Calculated properties

CaY5Be4P8ON21 (space group Cm); r2SCAN; volume of the unit cell 869.6 Å³; number of formula units Z 2
AlC₄Nb₂Ti (space group C2/m, No. 12); r2SCAN+SOC; unit cell volume 169.4 Å³; number of formula units Z 2
wurtzite Si₀.₅Ge₀.₅ (space group P6₃mc, No. 186); LDA; volume of the unit cell 82.28 Å³; number of atoms in the cell 4; volume per atom 20.57 Å³
HfO₅W (space group Pm, No. 6); MACE-MPA-0 (machine-learned potential); volume of the unit cell (Z = 1) 102.5 Å³
Ni2InSb (space group P21); r2SCAN; volume of the unit cell 130.4 Å³; number of atoms in the cell 8; volume per atom 16.30 Å³
monoclinic Ba₂BiO₆Ta; PBE; cell volume V (Z = 2) 324.9 Å³
Si2CSn (space group Pmn21); PBE; unit cell volume 145.5 Å³; number of formula units Z 2; volume per atom 18.18 Å³
CdCu₂O₄Si (space group C2/m, No. 12); PBEsol; volume of the unit cell (Z = 2) 185.0 Å³
F₆FeNa₂ (space group I4/mmm, No. 139); r2SCAN+U; conventional cell volume 222.8 Å³; number of atoms in the cell 18
Na2BiInTe4 (space group P2/m); r2SCAN+rVV10+SOC; volume of the conventional unit cell 249.0 Å³; number of formula units Z 1; volume per atom 31.12 Å³
BMnTa (space group Pmma, No. 51); r2SCAN; conventional cell volume 197.5 Å³; number of atoms in the cell 18
Cs₂O₄Te (space group I4/mmm, No. 139); PBEsol; unit-cell volume (14 atoms) 252.1 Å³
Bi₃ClO₄ (space group C2/c, No. 15); vdW-DF2; unit-cell volume (32 atoms) 668.2 Å³
In₅IrLaPt (space group Imm2, No. 44); r2SCAN; unit cell volume (Z = 2) 365.1 Å³; volume per atom 22.82 Å³
Ti2Nb (space group I4/mmm); r2SCAN; unit-cell volume (6 atoms) 104.3 Å³
monoclinic Nb₁₂O₃₃W; SevenNet-0 (machine-learned potential); cell volume V (Z = 2) 1338 Å³
Br₂I₂Th (space group P4bm, No. 100); r2SCAN+rVV10; unit cell volume (10 atoms) 356.0 Å³; volume per atom 35.60 Å³
S₄SeTe₃Ti₄ (space group Pm, No. 6); PBE+D3(BJ); volume of the conventional unit cell (12 atoms) 264.6 Å³
K₃O₉U₂Zr (space group P3m1, No. 156); r2SCAN+U; volume of the unit cell (Z = 1) 227.4 Å³
C₆S₈ (space group P-1, No. 2); r2SCAN+D4; cell volume (14 atoms) 270.8 Å³
BiAuO2 (space group C2/c); r2SCAN; unit cell volume 308.2 Å³; number of formula units Z 4; volume per atom 19.26 Å³
SiGe5N8 (space group Pm); MACE-MPA-0 (machine-learned potential); unit cell volume 172.2 Å³; number of atoms in the cell 14; volume per atom 12.30 Å³
B₃GaTi₂ (space group Imm2, No. 44); PBEsol; unit cell volume (Z = 2) 122.5 Å³
CMgMn₂ (space group R3m, No. 160); SevenNet-0 (machine-learned potential); cell volume (hexagonal axes, 12 atoms) 142.4 Å³; volume per atom 11.87 Å³
Ag3NbF8 (space group C222); r2SCAN+rVV10; cell volume V 446.4 Å³; number of formula units Z 2
LiNaNbS₆Ta (space group R3, No. 146); MACE-MPA-0 (machine-learned potential); volume of the conventional unit cell (hexagonal axes) 633.7 Å³; number of formula units Z 3
PtCoO2 (space group R-3m); MACE-MPA-0 (machine-learned potential); cell volume (hexagonal axes) 130.4 Å³; number of formula units Z 3
CaPbO2S (space group P4mm); AM05; unit cell volume 93.16 Å³; number of atoms in the cell 5
Pb₂S₅Sb₂ (space group Pnma, No. 62); r2SCAN+rVV10; cell volume V 903.2 Å³; number of formula units Z 4
Zr2Se3Te (space group Cm); HSE06+D3; cell volume (24 atoms) 658.6 Å³
wurtzite GaP; PET-OMAD-S (machine-learned potential); cell volume V 80.43 Å³; number of formula units Z 2
PCl5 (space group Cmm2); r2SCAN+D4; unit cell volume 344.6 Å³; number of atoms in the cell 12